Computed values

- M-type GdO4Ta (010), terminated by 2 O over Gd: r²SCAN μ_loc (topmost Gd atoms) 6.85 μB
- GaV2O5 (gallium vanadium oxide) (C2/c), (001) surface plane, terminated by a half layer of V over O: r2SCAN+U μ_loc (topmost V atoms) 0.59 μB
- infinite-layer CuO2Sr (101), terminated by a half layer of O over SrCuO: r²SCAN μ_loc (topmost Cu atoms) 0.39 μB
- Sr2CuWO6 (strontium copper tungsten oxide) (I4/m), (112) surface plane, terminated by a half layer of O over O: r²SCAN μ_loc (topmost Cu atoms) 0.61 μB
- intermetallic ZrCr2 (110) (Cmcm), terminated by Zr2Cr over 2 Cr: r²SCAN μ_loc (topmost Cr atoms) 3.38 μB
- Ba4FeTaO8 (barium iron tantalum oxide) (Cmmm), (010) surface plane, terminated by Ba2O2 over FeTaO4: r2SCAN+U μ_loc (topmost Fe atoms) 3.95 μB
- La2Cu2O5 (lanthanum copper oxide) (Pbam), (010) surface plane, terminated by O over La: r²SCAN μ_loc (topmost Cu atoms) 0.50 μB
- TiVF6 (titanium vanadium fluoride) (Fm-3m), (110) surface plane, terminated by 2 F over TiVF2: r2SCAN+U μ_loc (topmost V atoms) 2.14 μB